| formula | symmetry | functional | result |
|---|---|---|---|
| Sr4ZnO5 | I4 | DFT (r2SCAN) | cell volume V (Z = 2) 317.2 Å³; volume per atom 15.86 Å³ |
| YMgPdAu | F-43m | DFT (r2SCAN) | cell volume V (Z = 4) 315.8 Å³; volume per atom 19.74 Å³ |
| Ta3Ru | Immm | DFT (r2SCAN) | unit-cell volume (8 atoms) 134.1 Å³ |
| ScHf3C2Se2 | P3m1 | MACE-MPA-0 (machine-learned potential) | unit cell volume (8 atoms) 128.3 Å³ |
| HfMoN2 | P-6m2 | RPBE | volume of the conventional unit cell (Z = 1) 44.13 Å³ |
| chalcopyrite zinc tin antimonide | - | revPBE+D3 | conventional cell volume 492.8 Å³; number of atoms in the cell 16; volume per atom 30.80 Å³ |
| Cd2Mg3ZnS6 | Cm | WC | volume of the conventional unit cell 556.7 Å³; number of atoms in the cell 24; volume per atom 23.20 Å³ |
| Al2TeS2 | Cc | r2SCAN+rVV10 | unit cell volume (20 atoms) 492.0 Å³ |
| Ca4ZrPt2Ag2 | I4/mmm | DFT-PBEsol | unit cell volume 421.4 Å³; number of formula units Z 2 |
| N-phase sodium niobate | - | DFT (r2SCAN) | unit cell volume (hexagonal axes, 30 atoms) 359.1 Å³; volume per atom 11.97 Å³ |
| BaCu2O2 | I41/amd | DFT (r2SCAN) | conventional cell volume 329.3 Å³; number of formula units Z 4 |
| AlB2-type chromium diboride | - | DFT (r2SCAN) | unit cell volume 23.46 Å³; number of formula units Z 1 |
| La4Si4O13 | P-1 | DFT (LDA) | unit-cell volume 543.5 Å³; number of formula units Z 2 |
| ZrTiSn2S8 | P2/m | vdW-DF-cx | unit cell volume (12 atoms) 261.6 Å³ |
| Mg3ZnSe4 | P-43m | DFT-PBEsol | unit cell volume (8 atoms) 201.5 Å³ |
| zinc-blende GaP | F-43m | DFT (r2SCAN) | conventional cell volume (Z = 4) 162.0 Å³ |
| Ba2Ni2Al | C2/c | DFT (r2SCAN) | unit cell volume 523.2 Å³; number of atoms in the cell 20 |
| HgCd3S3Te | R3m | DFT (r2SCAN) | cell volume V (hexagonal axes) 667.6 Å³; number of atoms in the cell 24 |
| HfTiSi4 | F222 | PET-OMAD-S (machine-learned potential) | volume of the conventional unit cell 357.1 Å³; number of atoms in the cell 24 |
| Cs2TaOBr4Cl | I4mm | DFT (LDA) | conventional cell volume (Z = 2) 521.6 Å³ |
| Ba2ZrHfO6 | Fm-3m | MACE-MPA-0+D3(BJ) (machine-learned potential) | cell volume V 596.0 Å³; number of atoms in the cell 40 |
| TiNb3C2N2 | P4/mmm | hybrid DFT (HSE06) | volume of the unit cell 84.02 Å³; number of formula units Z 1 |
| Ti2IrAl8 | P4/mmm | PBEsol+D3(BJ)-ATM | unit cell volume 169.4 Å³; number of atoms in the cell 11 |
| In3BN2P2 | P-4m2 | DFT (r2SCAN) | unit cell volume 134.2 Å³; number of atoms in the cell 8 |